{"formula": "TiP-type molybdenum monocarbide", "xc": "DFT-LDA", "unit cell volume (Z = 4) [Å³]": 80.95}
{"formula": "MgCu₂GeSe₄", "sg": "I4̄", "xc": "DFT (r2SCAN)", "unit cell volume (16 atoms) [Å³]": 361.9}
{"formula": "BaSrCuGe", "sg": "R3m", "xc": "r2SCAN+SOC", "unit cell volume (hexagonal axes) [Å³]": 427.1, "number of formula units Z": 3}
{"formula": "Pd₂GeSi", "sg": "P2₁", "xc": "DFT (PBEsol)", "unit cell volume [Å³]": 119.0, "number of formula units Z": 2}